First-principles data

Calculations on C14H10Ga2Cl4O4 [P-1] with vdW-DF3-opt2 yield a unit cell volume (34 atoms) of 436.1 Å³.
Calculations on RbKAgNbO4 [I-4] with SCAN+rVV10 yield a conventional cell volume (Z = 2) of 315.2 Å³ and a volume per atom of 19.70 Å³.
With r2SCAN meta-GGA, we obtain for orthorhombic MgSnO3 (magnesium tin oxide) [Cmcm] a unit cell volume of 216.3 Å³ and a number of atoms in the cell of 20.
With PET-OMat-S (machine-learned potential), we obtain for monoclinic intermetallic Mo2WRu4Co [C2/m] a cell volume V (Z = 2) of 227.2 Å³.
Calculations on Hf4C2SbP [P-6m2] with r2SCAN meta-GGA yield a unit cell volume of 129.8 Å³ and a number of formula units Z of 1.
Calculations on Zr2NbCN2 [I4/mmm] with PET-OMAD-S (machine-learned potential) yield a volume of the unit cell (12 atoms) of 139.1 Å³.
Calculations on Ti2MoMn3 [P4/mmm] with r2SCAN meta-GGA yield a volume of the conventional unit cell of 78.84 Å³ and a number of atoms in the cell of 6.
Calculations on cubic YAl3N4 (yttrium aluminum nitride) [P-43m] with DFT (PBEsol) yield a conventional cell volume of 97.20 Å³, a number of atoms in the cell of 8 and a volume per atom of 12.15 Å³.
With r2SCAN meta-GGA, we obtain for trigonal NiZr2S4 (nickel zirconium sulfide) [P-3m1] a cell volume (Z = 2) of 271.0 Å³ and a volume per atom of 19.36 Å³.
Calculations on orthorhombic Ba3Y2O6 (barium yttrium oxide) [Cmce] with r2SCAN+rVV10 yield a unit cell volume of 813.6 Å³ and a number of atoms in the cell of 44.
Calculations on hexagonal MoWN2 (molybdenum tungsten nitride) [P-6] with SevenNet-l3i5 (machine-learned potential) yield a unit cell volume of 131.4 Å³ and a number of formula units Z of 3.
Calculations on orthorhombic intermetallic SrAuIn3 [Fmm2] with PET-OMAD-S (machine-learned potential) yield a unit cell volume of 514.3 Å³, a number of atoms in the cell of 20 and a volume per atom of 25.71 Å³.
Calculations on Hf3TaN4 [P-6m2] with HSE12s yield a unit cell volume (8 atoms) of 89.75 Å³ and a volume per atom of 11.22 Å³.
Calculations on hexagonal intermetallic CuIn [P-6m2] with DFT (PBE) yield a unit-cell volume (2 atoms) of 36.34 Å³.
Calculations on NaGaTe2 [I-42d] with DFT-LDA yield a unit cell volume of 506.2 Å³ and a number of formula units Z of 4.
Calculations on monoclinic Hg2Cd3S3Se2 [C2] with PET-MAD-S 1.6 (machine-learned potential) yield a volume of the conventional unit cell of 540.9 Å³ and a number of atoms in the cell of 20.
Calculations on Ca4BiTe2Br [I4/mmm] with BEEF-vdW yield a unit-cell volume of 536.9 Å³, a number of atoms in the cell of 16 and a volume per atom of 33.55 Å³.
With MACE-MPA-0 (machine-learned potential), we obtain for rhombohedral intermetallic Rh2CoAl4 [R-3m] a volume of the unit cell (hexagonal axes, Z = 3) of 303.2 Å³.
Calculations on hexagonal SrCu3Si2 (strontium copper silicide) [P6/mmm] with revTPSS yield a unit cell volume (Z = 1) of 94.17 Å³.
With DFT (PBE), we obtain for tetragonal B2PN [P-4m2] a unit cell volume of 35.07 Å³ and a number of atoms in the cell of 4.
Calculations on tetragonal Hf3ZrO8 (hafnium zirconium oxide) [I-42m] with DFT (PBEsol) yield a cell volume V of 262.7 Å³ and a number of formula units Z of 2.
With r2SCAN meta-GGA, we obtain for cubic Zn2Ge3O8 [P4_332] a conventional cell volume (Z = 4) of 554.8 Å³ and a volume per atom of 10.67 Å³.
Calculations on orthorhombic intermetallic TaW5 [Cmmm] with HSE06 hybrid DFT yield a volume of the unit cell of 193.2 Å³, a number of atoms in the cell of 12 and a volume per atom of 16.10 Å³.
With r2SCAN meta-GGA, we obtain for TiMoSi [Pnma] a cell volume (12 atoms) of 181.6 Å³.
Calculations on trigonal SnHf2S2Se4 [P3m1] with PET-OMat-S+D3(BJ) (machine-learned potential) yield a cell volume V (9 atoms) of 214.1 Å³.
Calculations on monoclinic Ca2ScIrO6 (calcium scandium iridium oxide) [C2/m] with r2SCAN meta-GGA yield a unit cell volume (20 atoms) of 239.8 Å³.
With PET-MAD-S 1.6 (machine-learned potential), we obtain for Al4B4P2Sb5As [P1] a cell volume of 329.3 Å³, a number of formula units Z of 1 and a volume per atom of 20.58 Å³.
With PET-OMAD-S (machine-learned potential), we obtain for hexagonal intermetallic Cu3Ir [P6_3/mmc] a conventional cell volume of 96.77 Å³ and a number of atoms in the cell of 8.
With DFT (PBE), we obtain for cubic Cs2LiInCl6 (cesium lithium indium chloride) [Fm-3m] a unit cell volume of 1155 Å³ and a number of formula units Z of 4.
Calculations on monoclinic Rb2OsRuF12 (rubidium osmium ruthenium fluoride) [C2] with DFT (PBEsol) yield a unit cell volume (32 atoms) of 662.9 Å³.
With r2SCAN meta-GGA, we obtain for rhombohedral Mg2InAl3O8 (magnesium indium aluminum oxide) [R-3m] a cell volume V (hexagonal axes) of 431.7 Å³, a number of atoms in the cell of 42 and a volume per atom of 10.28 Å³.
Calculations on tetragonal CsAuZrN2 (cesium gold zirconium nitride) [P-4m2] with MACE-MPA-0 (machine-learned potential) yield a unit-cell volume (Z = 1) of 111.7 Å³.